Simulation summary

| compound | space group | functional | result |
|---|---|---|---|
| La₄NiOs₇ | R3̄m, No. 166 | DFT (r2SCAN) | unit cell volume (hexagonal axes) 681.5 Å³; number of formula units Z 3 |
| Pb2ZrNbO6 | P4mm | SevenNet-0 (machine-learned potential) | cell volume V 145.9 Å³; number of formula units Z 1 |
| LaNiTeO6 | C2 | r2SCAN+U | conventional cell volume (18 atoms) 237.1 Å³; volume per atom 13.17 Å³ |
| Y₂Zr₆N₉ | P3̄1m, No. 162 | DFT (r2SCAN) | conventional cell volume 226.3 Å³; number of atoms in the cell 17 |